Calculated properties

Calculations on Co3IrSe8 (space group C2/m) with r²SCAN+rVV10 yield a total magnetic moment per atom of 0.00 μB per atom. With r²SCAN, we obtain for Ca2Ta2O6F (space group Fd-3m) a formation energy per atom of -3.31 eV atom⁻¹. Calculations on XeTe4O4F20 (space group P-1) with r²SCAN+rVV10 yield a minimum Te–F interatomic distance of 1.83 Å, a minimum Te–O interatomic distance of 1.89 Å and a minimum Xe–O interatomic distance of 2.05 Å. With r²SCAN+rVV10, we obtain for Cs2PaOCl5 (space group I4mm) a ∂Eg/∂p of -22.6 meV/GPa, a calculated ∂Eg/∂(ln V) of 0.31 eV, a calculated V(∂Eg^dir/∂V) of 0.28 eV and a bulk modulus of 13.9 GPa. With r²SCAN, we obtain for V2C on an AlGaN2(0001) substrate an interfacial energy γ of 1.09 J/m2. With r²SCAN, we obtain for ceria (CeO2) a mean phonon frequency ⟨ω⟩ for Ce atoms of 159 cm⁻¹ and a mean phonon frequency ⟨ω⟩ for O atoms of 366 cm⁻¹. With r²SCAN+rVV10 with HSE06 band edges, we obtain for the HfSe3(10-1)/Mg3P2O8(011) interface a band offset VBM(HfSe3) − VBM(Mg3P2O8) of 3.77 eV and a band offset CBM(HfSe3) − CBM(Mg3P2O8) of -2.65 eV. With r²SCAN, we obtain for Ca2Au5Ge3 (space group Ibam) a resistivity × MFP, worst axis of 29.8 ×10⁻¹⁶ Ω m².